Simulation summary

| Compound | Space group | Method | Remark | Result |
|---|---|---|---|---|
| cubic Br₂Ni | Pa3̄ | PET-OMat-S (machine-learned potential) | not the ground state | conventional cell volume (Z = 4) 254.2 Å³ |
| Ba4Ag4Si2Te9 | Pbam | r2SCAN | - | unit-cell volume 1236 Å³; number of atoms in the cell 38 |